Calculated properties

r2SCAN+rVV10 run on Sr2BiGaSe5 (strontium bismuth gallium selenide) in No. 36, evaluated at temperature T = 600 K finished: κ-weighted median phonon group velocity for transport along the most conductive direction = 1.2 km/s, median τ of heat-carrying phonons along the κ_max direction = 3.2 ps
r2SCAN+rVV10 run on demicheleite-(Cl) (BiSCl), evaluated at temperature T = 300 K finished: median v_g of heat-carrying phonons along the direction of lowest κ = 1.1 km/s, median lifetime of the phonons responsible for heat conduction along the hardest heat-flow direction = 20 ps
r2SCAN+rVV10 run on CaIn2Se4 in Cccm, at 300 K finished: median v_g of heat-carrying phonons along the direction of lowest κ = 1.5 km/s, median lifetime of the phonons responsible for heat conduction along the hardest heat-flow direction = 10 ps
r2SCAN meta-GGA run on SrGaAlS4 (strontium gallium aluminum sulfide) in No. 125, evaluated at temperature T = 300 K finished: κ-weighted median phonon group velocity for transport along the most conductive direction = 3.2 km/s, median τ of heat-carrying phonons along the κ_max direction = 5.1 ps
r2SCAN meta-GGA run on DyTiO3Cl in No. 12, evaluated at temperature T = 300 K finished: median v_g of heat-carrying phonons along the direction of lowest κ = 1.6 km/s, median lifetime of the phonons responsible for heat conduction along the hardest heat-flow direction = 12 ps
r2SCAN+rVV10 run on MnRhSe2 (manganese rhodium selenide) in No. 25, evaluated at temperature T = 300 K finished: median v_g of heat-carrying phonons along the direction of lowest κ = 1.0 km/s, median lifetime of the phonons responsible for heat conduction along the hardest heat-flow direction = 25 ps
r2SCAN meta-GGA run on c-Zr3N4, evaluated at temperature T = 600 K finished: median phonon group velocity (heat-carrying modes) = 2.7 km/s
r2SCAN meta-GGA run on Nd2SnS5 (neodymium tin sulfide) in No. 55, evaluated at temperature T = 300 K finished: κ-weighted median phonon group velocity for transport along the most conductive direction = 2.0 km/s, median τ of heat-carrying phonons along the κ_max direction = 5.7 ps
r2SCAN+U run on FeB2O4 in No. 2, evaluated at temperature T = 300 K finished: median v_g of heat-carrying phonons along the direction of lowest κ = 2.6 km/s, median lifetime of the phonons responsible for heat conduction along the hardest heat-flow direction = 8.0 ps
r2SCAN+rVV10 run on NbSe3 (niobium selenide) in No. 11, evaluated at temperature T = 600 K finished: κ-weighted median phonon group velocity for transport along the most conductive direction = 1.7 km/s, median τ of heat-carrying phonons along the κ_max direction = 7.0 ps
r2SCAN meta-GGA run on Li3FeN2 (lithium iron nitride) in No. 72, evaluated at temperature T = 600 K finished: median v_g of heat-carrying phonons along the direction of lowest κ = 4.0 km/s, median lifetime of the phonons responsible for heat conduction along the hardest heat-flow direction = 2.9 ps
r2SCAN+U run on Mg7FeSi4O16 in No. 2, evaluated at temperature T = 600 K finished: κ-weighted median phonon group velocity for transport along the most conductive direction = 3.2 km/s, median τ of heat-carrying phonons along the κ_max direction = 2.4 ps
r2SCAN meta-GGA run on LiBa2B5O10 in P21/m, at 600 K finished: κ-weighted median phonon group velocity for transport along the most conductive direction = 1.9 km/s, median τ of heat-carrying phonons along the κ_max direction = 1.1 ps
r2SCAN+rVV10 run on Cs2Pd3Te4 (cesium palladium telluride) in No. 69, evaluated at temperature T = 300 K finished: κ-weighted median phonon group velocity for transport along the most conductive direction = 0.99 km/s, median τ of heat-carrying phonons along the κ_max direction = 10 ps
r2SCAN meta-GGA run on BaSnTeO6 in No. 163, evaluated at temperature T = 300 K finished: κ-weighted median phonon group velocity for transport along the most conductive direction = 2.0 km/s, median τ of heat-carrying phonons along the κ_max direction = 12 ps
r2SCAN meta-GGA run on SrDy2S4 (strontium dysprosium sulfide) in No. 62, evaluated at temperature T = 600 K finished: median v_g of heat-carrying phonons along the direction of lowest κ = 1.6 km/s, median lifetime of the phonons responsible for heat conduction along the hardest heat-flow direction = 6.9 ps